r2SCAN+rVV10 run on Ca₃Bi₅ (I4̄m2, tetragonal) finished: energy above the convex hull = 90 meV/atom, cohesive energy per atom = 3.05 eV/atom, total DOS at the Fermi energy = 0.43 per eV per atom, bare linear specific-heat coefficient γb = 8.08 mJ/(mol K²), theoretical density = 7.95 g/cm^3, E_form (SOC) = -0.617 eV/atom
r2SCAN meta-GGA run on Ba2Pd4ZnAs3 (P-4m2) finished: energy above the convex hull = 68 meV/atom, cohesive energy per atom = 3.86 eV/atom, total DOS at the Fermi energy = 0.52 per eV per atom, bare linear specific-heat coefficient γb = 12.2 mJ/(mol K²), theoretical density = 7.87 g/cm^3
r2SCAN meta-GGA run on Mg₂GaSbN₄ (Pmn2₁, orthorhombic) finished: vibrational entropy at 50 K = 5.6 J/(mol K), vibrational entropy at 100 K = 25.6 J/(mol K), vibrational entropy at 200 K = 77.6 J/(mol K), vibrational entropy at 298 K = 127.2 J/(mol K), vibrational entropy at 600 K = 241.6 J/(mol K), vibrational entropy at 1000 K = 337.6 J/(mol K)
r2SCAN+rVV10 run on Sr₂Ca₂As₂O (I4/mmm, tetragonal) finished: vibrational entropy at 50 K = 23.8 J/(mol K), vibrational entropy at 100 K = 80.5 J/(mol K), vibrational entropy at 200 K = 172.2 J/(mol K), vibrational entropy at 298 K = 234.5 J/(mol K), vibrational entropy at 600 K = 352.1 J/(mol K), vibrational entropy at 1000 K = 440.3 J/(mol K)
r2SCAN+U run on MnF₂ (manganese(II) fluoride) (Pa3̄, cubic) finished: heat capacity Cv at 50 K = 12.6 J/(mol K), heat capacity Cv at 100 K = 33.6 J/(mol K), heat capacity Cv at 200 K = 57.3 J/(mol K), heat capacity Cv at 298 K = 65.7 J/(mol K), heat capacity Cv at 600 K = 72.3 J/(mol K), heat capacity Cv at 1000 K = 73.8 J/(mol K); vs measured: MnF2 (P42/mnm): heat capacity 15.96 cal/(mol K) (298.15 K, calorimetry)
r2SCAN+rVV10 run on amorphous Al77Y12K11 oxide (remark: a learned potential made the glass) finished: vibrational entropy at 300 K = 1.90 k_B per atom, zero-point energy = 83.7 meV/atom
r2SCAN meta-GGA run on TiRuSi (P-62m) finished: energy above the convex hull = 37 meV/atom, cohesive energy per atom = 6.10 eV/atom, total DOS at the Fermi energy = 0.56 per eV per atom, bare linear specific-heat coefficient γb = 3.99 mJ/(mol K²), theoretical density = 6.91 g/cm^3
r2SCAN meta-GGA run on La₄Zn₂S (C2/m, monoclinic) finished: energy above the convex hull = 69 meV/atom, cohesive energy per atom = 3.91 eV/atom, total DOS at the Fermi energy = 0.80 per eV per atom, bare linear specific-heat coefficient γb = 13.09 mJ/(mol K²), theoretical density = 5.75 g/cm^3